First-principles data

DFT-r2SCAN run on IrRhY2Ge2 (Pmc2_1) finished: cell volume V = 224.3 Å³, number of atoms in the cell = 12, volume per atom = 18.69 Å³
vdW-DF-cx run on FeK2Ge3Se8 (P2_1) finished: volume of the unit cell (Z = 4) = 1555 Å³
DFT-r2SCAN run on GaFe5 (C2/m) finished: unit cell volume = 143.4 Å³, number of atoms in the cell = 12
DFT (LDA) run on AlAu2Y (Fm-3m) finished: cell volume = 298.1 Å³, number of atoms in the cell = 16
WC run on AuNb3 (Pm-3n) finished: unit cell volume = 139.4 Å³, number of formula units Z = 2
DFT-HSE06 run on LaY2O4I (P4/mmm) finished: volume of the conventional unit cell (8 atoms) = 153.5 Å³, volume per atom = 19.19 Å³
PBE+U run on Ga10Ru2Eu (Cmcm) finished: volume of the conventional unit cell (52 atoms) = 899.6 Å³, volume per atom = 17.30 Å³
vdW-DF2 run on normal spinel magnesium aluminium oxide finished: unit cell volume = 559.4 Å³, number of atoms in the cell = 56
DFT-r2SCAN run on OsCsCl3 (P6_3/mmc) finished: cell volume V (Z = 2) = 276.1 Å³, volume per atom = 27.61 Å³
DFT-r2SCAN run on AlSiP (R3m) finished: cell volume (hexagonal axes) = 368.3 Å³, number of atoms in the cell = 18
DFT-r2SCAN run on Zn3AuPt2 (P4/mmm) finished: unit cell volume (Z = 1) = 88.04 Å³, volume per atom = 14.67 Å³
PET-OMat-S (machine-learned potential) run on In3AlMo2Sc (Fmm2) finished: volume of the conventional unit cell = 545.3 Å³, number of atoms in the cell = 28
r²SCAN+rVV10 run on CoZr2P (P2_1/m) finished: conventional cell volume = 132.5 Å³, number of formula units Z = 2
DFT-PBEsol run on SnCa4As (P4/mmm) finished: unit-cell volume = 186.1 Å³, number of atoms in the cell = 6
DFT-r2SCAN run on Tl2V4O10(TeO3) (P1) finished: cell volume (Z = 1) = 329.4 Å³
SevenNet-0 (machine-learned potential) run on Ag2LaSrGe2 (P-3m1) finished: unit cell volume (6 atoms) = 151.6 Å³
r²SCAN+D3(BJ) run on AlGa2As3 (I-4m2) finished: conventional cell volume (12 atoms) = 271.3 Å³
r²SCAN+D3(BJ) run on Ge4S5Te3 (P3m1) finished: unit cell volume (12 atoms) = 269.2 Å³, volume per atom = 22.43 Å³
MACE-MPA-0 (machine-learned potential) run on ZnCo (Pm-3m) finished: volume of the unit cell = 24.13 Å³, number of atoms in the cell = 2
DFT-r2SCAN run on GaCsTe2 (C2/c) finished: cell volume V = 2573 Å³, number of formula units Z = 16
MACE-MPA-0 (machine-learned potential) run on t-lanthanum orthoniobate finished: volume of the conventional unit cell = 348.6 Å³, number of atoms in the cell = 24, volume per atom = 14.53 Å³
DFT-PBEsol run on PbIn6Ni10Ge10 (Amm2) finished: unit cell volume = 916.4 Å³, number of formula units Z = 2, volume per atom = 16.97 Å³
DFT-r2SCAN run on La3Cu3Bi4 (I-43d) finished: unit cell volume = 1025 Å³, number of atoms in the cell = 40
r²SCAN+D3(BJ) run on copper indium disulfide (CuInS2) (Pna2_1) finished: cell volume = 334.0 Å³, number of atoms in the cell = 16